Task: estimate the r2SCAN result for the Mg-Zr-Au-Zn compound MgZrAu₂Zn₂ in P3̄m1.
Answer: energy above hull 20 meV/atom, cohesive energy 3.33 eV/atom, states at Fermi level 0.50 per eV per atom, unenhanced Sommerfeld coefficient 7.08 mJ/(mol K²), density 10.08 g/cm³ and formation energy with spin-orbit coupling -0.491 eV/atom

Task: estimate the r2SCAN result for the Sr-Ag-In compound Sr₂AgIn₇ in P4̄m2.
Answer: energy above hull 9 meV/atom, cohesive energy 2.73 eV/atom, states at Fermi level 0.25 per eV per atom, unenhanced Sommerfeld coefficient 5.9 mJ/(mol K²) and density 6.46 g/cm³

Task: estimate the r²SCAN, quasi-harmonic to first order, at constant pressure, with the electrons' part, if any result for ScTi₄N₅ (scandium titanium nitride) in Immm.
Answer: heat capacity at constant pressure at 300 K by r2SCAN 190 J/(mol K)

Q: What does r²SCAN+rVV10 give for non-crystalline silicon potassium boron oxide (K/(Si+K+B) = 0.3, B/(Si+K+B) = 0.13) (remark: a learned potential made the glass)?
A: The vibrational entropy at 300 K is 2.18 k_B per atom and the zero-point energy is 94.6 meV/atom.

Q: What does r2SCAN give for Y5Rh2Ag in I4/mcm?
A: The energy above hull is 5 meV/atom, the cohesive energy is 4.87 eV/atom, the states at Fermi level is 0.65 per eV per atom, the unenhanced Sommerfeld coefficient is 12.16 mJ/(mol K²) and the density is 6.33 g/cm³.

Q: What does r2SCAN give for the Mn-Ni-Pt compound MnNi₅Pt₆ in Cmmm?
A: The energy above hull is 13 meV/atom, the cohesive energy is 5.28 eV/atom, the states at Fermi level is 0.88 per eV per atom, the unenhanced Sommerfeld coefficient is 25.0 mJ/(mol K²), the density is 15.7 g/cm³ and the formation energy with spin-orbit coupling is -0.221 eV/atom.

Task: estimate the r2SCAN result for the Ba-Ag-Au compound Ba₈Ag₃Au₂ in Cmmm.
Answer: energy above hull 48 meV/atom, cohesive energy 2.78 eV/atom, states at Fermi level 0.92 per eV per atom, unenhanced Sommerfeld coefficient 28.1 mJ/(mol K²), density 5.78 g/cm³ and formation energy with spin-orbit coupling -0.342 eV/atom

Q: What does PBEsol+DMFT give for TiW4 in R-3m?
A: The electronic heat capacity coefficient γ is 5.035 mJ/(mol K²).

Q: What does r2SCAN give for Ir4GaAl3 in P4/mmm?
A: The energy above hull is 6 meV/atom, the cohesive energy is 6.15 eV/atom, the states at Fermi level is 0.20 per eV per atom, the unenhanced Sommerfeld coefficient is 3.76 mJ/(mol K²), the density is 14.12 g/cm³ and the formation energy with spin-orbit coupling is -0.854 eV/atom.

Q: What does r²SCAN+rVV10 give for AuGaSe₂ (gold gallium selenide) in I4̄2m?
A: The isochoric heat capacity (50 K) is 42.0 J/(mol K), the isochoric heat capacity (100 K) is 70.8 J/(mol K), the isochoric heat capacity (200 K) is 90.0 J/(mol K), the isochoric heat capacity (298 K) is 95.2 J/(mol K), the isochoric heat capacity (600 K) is 98.4 J/(mol K) and the isochoric heat capacity (1000 K) is 99.2 J/(mol K).

Task: estimate the r2SCAN result for the Nb-Pd compound NbPd₂ in Immm.
Answer: lowest optical phonon at the zone centre (negative if imaginary) 134.2 cm⁻¹, mean linear thermal expansion coefficient at 300 K 9.221 10⁻⁶/K, mean Grüneisen parameter at 300 K 2.274, heat capacity at constant pressure at 300 K 74.01 J/(mol K) and entropy at 298.15 K 103.95 J/(mol K)

Task: estimate the r2SCAN result for ZrSi2-type hafnium digermanide (HfGe2).
Answer: heat capacity at constant pressure at 300 K 72.9 J/(mol K), specific heat at 300 K 0.225 J/(g K) and electrons part of heat capacity 0.6 J/(mol K)

Task: estimate the PBEsol+DMFT at 600 K with a fixed double counting result for titanium diantimonide (TiSb₂) in I4/mcm.
Answer: magnetic ions' share of the states at the poorer edge of the gap by DMFT, taken as 0 if there is no gap or a wide band sets it 0.00 % and electronic heat capacity coefficient by DMFT 1.92 mJ/(mol K²)

Q: What does r2SCAN give for the Hf-Mn-Al compound HfMnAl₂ in Cmcm?
A: The energy above hull is 89 meV/atom, the cohesive energy is 4.55 eV/atom, the states at Fermi level is 0.26 per eV per atom, the unenhanced Sommerfeld coefficient is 2.44 mJ/(mol K²), the density is 7.22 g/cm³ and the formation energy with spin-orbit coupling is -0.359 eV/atom.

Task: estimate the r2SCAN result for ordered Sc₀.₅In₀.₅N in Pmmm.
Answer: lowest optical phonon at the zone centre (negative if imaginary) 104.2 cm⁻¹, mean linear thermal expansion coefficient at 300 K 8.803 10⁻⁶/K, mean Grüneisen parameter at 300 K 1.914, heat capacity at constant pressure at 300 K 40.54 J/(mol K) and entropy at 298.15 K 39.70 J/(mol K)

Q: What does PBEsol+DMFT give for FeCo2InGa3 in C2/m?
A: The electronic heat capacity coefficient γ is 23.653 mJ/(mol K²).

Task: estimate the r2SCAN result for Ta₃V₂B₆ (tantalum vanadium boride) in Cmmm.
Answer: energy above hull 16 meV/atom, cohesive energy 7.25 eV/atom, states at Fermi level 0.28 per eV per atom, unenhanced Sommerfeld coefficient 7.4 mJ/(mol K²), density 10.84 g/cm³ and formation energy with spin-orbit coupling -0.855 eV/atom

Task: estimate the r2SCAN result for ScCmO₄ in P4/mmm.
Answer: energy above hull 163 meV/atom, cohesive energy 6.16 eV/atom, states at Fermi level 0.31 per eV per atom, unenhanced Sommerfeld coefficient 0.89 ×10⁻⁴ k_B/K per atom, density 8.43 g/cm³ and net moment 5 μB per formula unit

Q: What does PBEsol+DMFT give for NbO in Pm-3m (+0.5% uniaxial strain along [111])?
A: The electronic heat capacity coefficient γ is 2.580 mJ/(mol K²).
Experimentally, unstrained NbO (ordered defect NaCl, Pm-3m) has a Sommerfeld coefficient of 2.48 mJ/(mol K²).

Task: estimate the r²SCAN+rVV10 result for NaHg2Br in Cmcm.
Answer: energy above hull 92 meV/atom, cohesive energy 1.83 eV/atom, states at Fermi level 0.10 per eV per atom, unenhanced Sommerfeld coefficient 0.96 mJ/(mol K²), density 7.77 g/cm³ and formation energy with spin-orbit coupling -0.799 eV/atom

Q: What does PBEsol+DMFT give for ordered W₀.₅Mo₀.₅O₂ in Imm2?
A: The electronic heat capacity coefficient γ is 3.921 mJ/(mol K²).

Q: What does a learned potential, harmonic, on a structure that the potential relaxed and DFT didn't give for AgIn₂AlO₅ (silver indium aluminum oxide) in P6̄m2?
A: The ratio of the lowest phonon gap's upper edge to its lower (1 if there is no gap) by a learned potential is 1, the zero-point energy by a learned potential is 67.8 meV per atom and the vibrational entropy at 298 K by a learned potential is 176.4 J/(mol K).

Task: estimate the r2SCAN result for NaLiNiH₄ (sodium lithium nickel hydride) in I4mm.
Answer: energy above hull 10 meV/atom, cohesive energy 2.67 eV/atom, states at Fermi level 0.02 per eV per atom, unenhanced Sommerfeld coefficient 0.35 mJ/(mol K²) and density 2.49 g/cm³

Task: estimate the PBEsol+DMFT result for CsCl-type RuTi (uniaxial [111] strain of -4.5%).
Answer: electronic heat capacity coefficient γ 1.338 mJ/(mol K²)